When La2Cd2Ge in No. 63 is calculated with r2SCAN, the volume of the conventional unit cell is 568.3 Å³ and the number of atoms in the cell is 20.
We ran PBEsol on Ti8Fe2ZnCd in No. 139 and found that its volume of the conventional unit cell is 364.9 Å³, its number of atoms in the cell is 24 and its volume per atom is 15.20 Å³.
We ran r2SCAN on PtF3 in No. 167 and found that its volume of the conventional unit cell (hexagonal axes, 24 atoms) is 328.9 Å³ and its volume per atom is 13.71 Å³.
When Na4HgTlSb in No. 160 is calculated with PBE, the volume of the conventional unit cell (hexagonal axes, 21 atoms) is 614.0 Å³.
When MnFe3 in No. 194 is calculated with r2SCAN (remark: doubtful), the volume of the conventional unit cell (8 atoms) is 104.0 Å³ and the volume per atom is 13.00 Å³.
When Mo3Rh5 in No. 38 is calculated with PET-MAD-S 1.6 (machine-learned potential), the volume of the conventional unit cell is 228.7 Å³, the number of formula units Z is 2 and the volume per atom is 14.30 Å³.
We ran BLYP on mohite (Cu2SnS3) and found that its volume of the conventional unit cell is 530.4 Å³ and its number of atoms in the cell is 24.
When SrPbO3 in No. 74 is calculated with PBEsol, the volume of the conventional unit cell (20 atoms) is 295.0 Å³.
When PdCd3 in Pm-3m is calculated with CHGNet 0.3.0 (machine-learned potential), the volume of the conventional unit cell (4 atoms) is 77.10 Å³ and the volume per atom is 19.28 Å³.
When ZrNbN2 in No. 194 is calculated with r2SCAN, the volume of the conventional unit cell is 90.56 Å³ and the number of formula units Z is 2.
When Ti2PtNiCu2Al2 in No. 115 is calculated with rVV10, the volume of the conventional unit cell is 112.9 Å³ and the number of atoms in the cell is 8.
When GeAs in No. 15 is calculated with r2SCAN, the volume of the conventional unit cell (Z = 72) is 3865 Å³.
When cristobalite SiO2 in No. 92 is calculated with PBEsol, the volume of the conventional unit cell (Z = 4) is 177.6 Å³.
We ran LDA on SrScPO in Pmc21 and found that its volume of the conventional unit cell is 179.5 Å³ and its number of formula units Z is 2.
We ran r2SCAN on NbVCrMn in F-43m and found that its volume of the conventional unit cell is 219.2 Å³, its number of formula units Z is 4 and its volume per atom is 13.70 Å³.
We ran PET-OMAD-S (machine-learned potential) on alpha-Bi and found that its volume of the conventional unit cell (hexagonal axes) is 206.5 Å³ and its number of atoms in the cell is 6.